Simulation summary

Formula & Space group & Case & Theory & Remark & net spin moment [Bohr magnetons per atom] \\
\hline
molybdenum boride (MoB) & - & (100)-oriented slab, thickness ≈ 8 Å, Fe substituted for the outermost Mo & hybrid DFT (HSE06) & - & 0.47 \\
tantalum silicide (Ta$_2$Si) & P6$_2$22 & - & DFT (r2SCAN) & - & 0.00 \\
Ni$_3$Pt$_7$Cu$_2$ intermetallic & Fmmm & - & DFT (r2SCAN) & - & 0.36 \\
cerium chromium selenide (CeCr$_4$Se$_8$) & R$\bar{3}$m & - & DFT (r2SCAN) & - & 0.92 \\
calcium protactinium plutonium nitride (Ca$_3$PaPu$_2$N$_6$) & C2/m & - & DFT (r2SCAN) & - & 0.75 \\
La6YS8 & Fm-3m & - & r2SCAN+rVV10 & - & 0.00 \\
Eu$_3$Ga$_8$ intermetallic & Immm & - & DFT (r2SCAN) & - & 1.91 \\
cobalt platinum zinc oxide (CoPtZnO$_4$) & Imma & - & BEEF-vdW & - & 0.42 \\
lithium strontium zinc germanide (Li$_2$SrZn$_2$Ge$_2$) & R$\bar{3}$m & - & DFT (r2SCAN) & - & 0.00 \\
LuCu$_6$In$_6$ intermetallic & Immm & - & DFT (r2SCAN) & - & 0.00 \\
cobalt germanide (Co$_2$Ge) & Pnma & ε_[010] = -0.8%, uniaxial & DFT (PBEsol) & - & 0.29 \\
cesium zinc scandium sulfide (CsZnScS$_3$) & Cmcm & - & DFT (PBEsol) & - & 0.00 \\
Ba3UZr2O9 & P-3m1 & - & r2SCAN+U & - & 0.13 \\
TmTaC2 & R-3m & - & DFT (r2SCAN) & 4f moments left out & 0.00 \\
LiTaIrAl & F-43m & - & DFT (r2SCAN) & - & 0.00 \\
lithium titanium oxide (LiTiO$_2$) & I4$_1$/amd & - & r2SCAN+rVV10 & the magnetic order is undecided & 0.00 \\